According to PBEsol+DMFT, Ga6RhSr2 (space group P-3m1) has an electronic heat capacity coefficient γ of 10.944 mJ/(mol K²). At the PBEsol+DMFT level, Zr4TiTaN6 (space group Amm2) (+2% biaxial strain in the (100) plane, other dimensions held) shows an electronic heat capacity coefficient γ of 9.94 mJ/(mol K²). According to PBEsol+DMFT, CoIr (space group R-3m) has an electronic heat capacity coefficient γ of 17.292 mJ/(mol K²). At the PBEsol+DMFT level, FeMo5Ge2 (space group P-4m2) shows an electronic heat capacity coefficient γ of 28.384 mJ/(mol K²).